Computed values

Within r²SCAN, Al2CFe4 (space group I41/amd, No. 141) is found to have a unit-cell volume (28 atoms) of 317.0 Å³ and a volume per atom of 11.32 Å³.